Within DFT-HSE06, Cd₄Hg₂STe₅ (P3m1) (+1% biaxial strain in the (0001) plane) is found to have a mean atomic volume of 34.1 Å³ per atom.
CaVSiO4 (Pnma) was studied in DFT-r2SCAN, where its formation energy from the elements equals -2.98 eV atom⁻¹.
Within r²SCAN+rVV10, Ca2In2S5 (P-3m1) (at 600 K) is found to have a lattice thermal conductivity along the a axis within a single 100 nm grain of 3.8 W/mK, a b-axis lattice thermal conductivity of a single 100 nm grain of 3.8 W/mK and a c-axis κph within one 100 nm crystallite of 0.65 W/mK.
Bi₄V₂O₁₁ (Cm) was studied in DFT-r2SCAN, where its Bi 6s electron count per atom (filled states) equals 1.8, its DOS-weighted average of E − E_VBM over occupied Bi 6s states equals -8.06 eV, its Bi 6p electron count per atom (filled states) equals 1.3, its DOS-weighted average of E − E_VBM over occupied Bi 6p states equals -3.42 eV, its V 3d electron count per atom (filled states) equals 2.9 and its DOS-weighted average of E − E_VBM over occupied V 3d states equals -3.61 eV.